Within r2SCAN, BaGd2MgO5 in Immm, #71 is found to have a cell volume V of 254.9 Å³, a number of atoms in the cell of 18 and a volume per atom of 14.16 Å³. strontium orthogermanate in Fddd, #70 was studied in SevenNet-0 (machine-learned potential), where its volume of the conventional unit cell (56 atoms) equals 927.6 Å³. Within r2SCAN, NaLi2N in R-3m is found to have a unit-cell volume (hexagonal axes) of 141.1 Å³ and a number of formula units Z of 3. Within PET-OMAD-S (machine-learned potential), vacancy-ordered double perovskite cesium hexaiodoplatinate is found to have a unit cell volume of 1439 Å³ and a number of atoms in the cell of 36. Sr2GaMoO5N in Cc, #9 was studied in r2SCAN, where its conventional cell volume equals 669.2 Å³, its number of formula units Z equals 4 and its volume per atom equals 16.73 Å³. Within r²SCAN+D3(BJ), Cu2ScAlCl8 in C2, #5 is found to have a unit-cell volume (Z = 2) of 585.9 Å³. Within PBE, YPt2Pb2 in I4/mmm is found to have a conventional cell volume (10 atoms) of 250.9 Å³ and a volume per atom of 25.09 Å³. LaRh2InBi in I4mm was studied in PBEsol, where its volume of the unit cell (10 atoms) equals 224.4 Å³. Within PBE, ThAu2Si2 in I4/mmm, #139 is found to have a unit-cell volume (Z = 2) of 193.9 Å³. Within r2SCAN, Cu4Zr3Te8 in P3m1, #156 is found to have a unit-cell volume of 404.4 Å³ and a number of atoms in the cell of 15. Within r2SCAN, RbBa(BF4)F2 in P1, #1 is found to have a unit cell volume of 145.4 Å³ and a number of atoms in the cell of 9. PbGeF2I2 in R-3m was studied in LDA, where its unit cell volume (hexagonal axes, Z = 3) equals 433.3 Å³.